compound, space group, theory, total (electronic + ionic) dielectric constant
RbCa2TaO5, "Immm, orthorhombic", DFT (r2SCAN), 21.5